Calculated properties

When Li2Ga2GeS6 in Fdd2 is calculated with r²SCAN, the modulus of rigidity (G) is 18 GPa and the elastic modulus is 47 GPa.
When ordered Ta0.5Nb2.5Rh in P-4m2 is calculated with r²SCAN, the modulus of rigidity (G) is 98.6 GPa, the elastic modulus is 257 GPa, the Poisson's ratio (μ) is 0.30, the theoretical density is 10.4 g/cc, the bulk modulus B is 218 GPa and the AU is 0.63.
When Mg2Rh3Zn in Cmmm is calculated with r²SCAN, the modulus of rigidity (G) is 70.9 GPa, the elastic modulus is 183 GPa, the Poisson's ratio (μ) is 0.29, the theoretical density is 8.24 g/cc, the bulk modulus B is 146 GPa and the AU is 0.38.
When Mg2Ga in P-62m is calculated with r²SCAN, the modulus of rigidity (G) is 25.3 GPa, the elastic modulus is 65.2 GPa, the Poisson's ratio (μ) is 0.29, the theoretical density is 3.32 g/cc, the bulk modulus B is 49.7 GPa and the AU is 0.80. As measured, Mg2Ga (P-62c) has a density of 3.25 g/cm³ (single crystal, X-ray density).
We ran r²SCAN on Ti2Ta5Mn in Pn-3m and found that its modulus of rigidity (G) is 60 GPa and its elastic modulus is 161 GPa.
When Ca3RhN3 in Cmcm is calculated with r²SCAN, the modulus of rigidity (G) is 53.2 GPa, the elastic modulus is 135 GPa, the Poisson's ratio (μ) is 0.27, the theoretical density is 4.05 g/cc, the bulk modulus B is 95.0 GPa and the AU is 0.38.
We ran r²SCAN on Ti3Al3C5 in P63/mmc and found that its modulus of rigidity (G) is 162 GPa, its elastic modulus is 388 GPa, its Poisson's ratio (μ) is 0.20, its theoretical density is 4.04 g/cc, its bulk modulus B is 211 GPa and its AU is 0.06.
When Ba2ZrGeO6 in Fm-3m is calculated with r²SCAN, the modulus of rigidity (G) is 107 GPa, the elastic modulus is 266 GPa, the Poisson's ratio (μ) is 0.25, the theoretical density is 6.71 g/cc, the bulk modulus B is 175 GPa and the AU is 0.10.
When Zr3Te2 in I4/mmm is calculated with r²SCAN, the modulus of rigidity (G) is 29 GPa and the elastic modulus is 69 GPa.
When Ni2Te3 in R-3c is calculated with r²SCAN, the modulus of rigidity (G) is 29.7 GPa, the elastic modulus is 79.6 GPa, the Poisson's ratio (μ) is 0.34, the theoretical density is 7.70 g/cc, the bulk modulus B is 82.0 GPa and the AU is 0.87. In the lab, NiTe1.5 (alloy) shows a density of 7.87 g/cm³ (powder, X-ray density).
We ran r²SCAN on AgZn6In in Pmm2 and found that its modulus of rigidity (G) is 11.7 GPa, its elastic modulus is 33.2 GPa, its Poisson's ratio (μ) is 0.41 and its theoretical density is 8.02 g/cc.
We ran r²SCAN on Sc3Pt8Ga19 in P63/mmc and found that its modulus of rigidity (G) is 44 GPa and its elastic modulus is 120 GPa.
We ran r²SCAN on Cu2RhIn in P4/mmm and found that its modulus of rigidity (G) is 67.7 GPa, its elastic modulus is 178 GPa, its Poisson's ratio (μ) is 0.31, its theoretical density is 10.1 g/cc, its bulk modulus B is 159 GPa and its AU is 0.75.
We ran r²SCAN on MgAs4 in P41212 and found that its modulus of rigidity (G) is 30.6 GPa, its elastic modulus is 76.0 GPa, its Poisson's ratio (μ) is 0.24, its theoretical density is 4.58 g/cc, its bulk modulus B is 49.2 GPa and its AU is 0.22. Measurements on it find a density of 4.62 g/cm³.
When SrPtAl in P-6m2 is calculated with r²SCAN, the modulus of rigidity (G) is 16 GPa and the elastic modulus is 44 GPa.
When Ca2MgZn4ON4 in P21/m is calculated with r²SCAN, the modulus of rigidity (G) is 78 GPa and the elastic modulus is 196 GPa.
We ran r²SCAN+rVV10 on SrTh13RuS13 in R3 and found that its modulus of rigidity (G) is 41 GPa and its elastic modulus is 111 GPa.
When Ti8Al4C3O in P63/mmc is calculated with r²SCAN, the modulus of rigidity (G) is 122 GPa and the elastic modulus is 289 GPa.
We ran r²SCAN on BaPdAuIn in R3m and found that its modulus of rigidity (G) is 21.3 GPa, its elastic modulus is 56.5 GPa, its Poisson's ratio (μ) is 0.32, its theoretical density is 8.57 g/cc, its bulk modulus B is 51.1 GPa and its AU is 0.54.
When Pt2Ge3 in Pnma is calculated with r²SCAN, the modulus of rigidity (G) is 64.2 GPa, the elastic modulus is 166 GPa, the Poisson's ratio (μ) is 0.29, the theoretical density is 11.5 g/cc, the bulk modulus B is 130 GPa and the AU is 0.84.
We ran r²SCAN on CaScAgIn in F-43m and found that its modulus of rigidity (G) is 21.7 GPa, its elastic modulus is 58.0 GPa, its Poisson's ratio (μ) is 0.33, its theoretical density is 5.40 g/cc, its bulk modulus B is 58.1 GPa and its AU is 3.3.
We ran r²SCAN on Ca2RhAl3 in P63/mmc and found that its modulus of rigidity (G) is 52.0 GPa, its elastic modulus is 127 GPa, its Poisson's ratio (μ) is 0.22, its theoretical density is 3.71 g/cc, its bulk modulus B is 75.9 GPa and its AU is 0.09.
We ran r²SCAN+U on Sr4Mo3O10 in Immm and found that its modulus of rigidity (G) is 81.2 GPa, its elastic modulus is 209 GPa, its Poisson's ratio (μ) is 0.29, its theoretical density is 5.79 g/cc, its bulk modulus B is 161 GPa and its AU is 0.49.
When ScNi4As2 in P42/mnm is calculated with r²SCAN, the modulus of rigidity (G) is 65.0 GPa, the elastic modulus is 173 GPa, the Poisson's ratio (μ) is 0.33, the theoretical density is 7.75 g/cc, the bulk modulus B is 169 GPa and the AU is 0.20.
When DyNi12B6 in R-3m is calculated with r²SCAN, the modulus of rigidity (G) is 106 GPa, the elastic modulus is 273 GPa, the Poisson's ratio (μ) is 0.29, the theoretical density is 8.28 g/cc, the bulk modulus B is 216 GPa and the AU is 0.19.
We ran r²SCAN on TaAl in Cmmm and found that its modulus of rigidity (G) is 67 GPa and its elastic modulus is 178 GPa.
We ran r²SCAN on ordered Ga1.5Al0.5O3 in P-1 and found that its modulus of rigidity (G) is 87.6 GPa, its elastic modulus is 228 GPa, its Poisson's ratio (μ) is 0.30, its theoretical density is 5.42 g/cc, its bulk modulus B is 187 GPa and its AU is 0.87.
We ran r²SCAN+U on WPO5 in P212121 and found that its modulus of rigidity (G) is 46.1 GPa, its elastic modulus is 112 GPa, its Poisson's ratio (μ) is 0.22, its theoretical density is 4.61 g/cc, its bulk modulus B is 55.5 GPa and its AU is 1.2.
We ran r²SCAN+rVV10 on C13H9BF2N2O in Cc and found that its modulus of rigidity (G) is 5.8 GPa, its elastic modulus is 14.7 GPa, its Poisson's ratio (μ) is 0.26, its theoretical density is 1.58 g/cc, its bulk modulus B is 9.1 GPa and its AU is 2.4.
When SrNiF6 in R-3m is calculated with r²SCAN+U, the modulus of rigidity (G) is 29.6 GPa, the elastic modulus is 77.3 GPa, the Poisson's ratio (μ) is 0.31, the theoretical density is 4.48 g/cc, the bulk modulus B is 65.8 GPa and the AU is 0.59.
When clinopyroxene CaNiGe2O6 is calculated with r²SCAN+U, the modulus of rigidity (G) is 55 GPa and the elastic modulus is 143 GPa.
We ran r²SCAN on Mg6PtAg2 in P-3m1 and found that its modulus of rigidity (G) is 27.0 GPa, its elastic modulus is 70.6 GPa, its Poisson's ratio (μ) is 0.31, its theoretical density is 5.52 g/cc, its bulk modulus B is 60.4 GPa and its AU is 2.8.